amorphous Ge0.27Se0.14S0.59 by r2SCAN+rVV10 (remark: a learned potential made the glass) → density 2.897 g/cm³, Young's modulus 12.646 GPa, mean coordination 2.543, mean bond length 2.242 Å, formation energy -0.208 eV/atom
monoclinic IrAsP (P2_1/c), mobile holes (h⁺) by r2SCAN + SOC (remark: The undoped crystal's own electrons and holes change the coefficient by 10 μV/K or more up to 10¹⁸ per cm³ at 900 K, and the second set's often at heavier doping and lower temperature too. Those values hang on the gap, and on giving electrons and holes the same relaxation time. r2SCAN usually makes a gap too narrow. HSE06 gives these bands a gap of 1.30 eV) → Seebeck coefficient at 300 K (doping 1e+18 per cm³) 448 μV/K, Seebeck coefficient at 300 K (doping 1e+19 per cm³) 257 μV/K, Seebeck coefficient at 300 K (doping 1e+20 per cm³) 114 μV/K, Seebeck coefficient at 300 K (doping 1e+21 per cm³) 57 μV/K
tetragonal ordered MgSn0.5Si0.5N2 (I-42m) by r2SCAN meta-GGA → vibrational free energy (50 K) 86 meV/atom, vibrational free energy (100 K) 85 meV/atom, vibrational free energy (200 K) 80 meV/atom, vibrational free energy (298 K) 69 meV/atom, vibrational free energy (600 K) 3 meV/atom, vibrational free energy (1000 K) -137 meV/atom
monoclinic TlMnNpS4 (P2_1/m) by r2SCAN meta-GGA → mean Bader charge (Tl) 0.70 e, mean Bader charge (Mn) 1.18 e, mean Bader charge (Np) 1.97 e, mean Bader charge (S) -0.96 e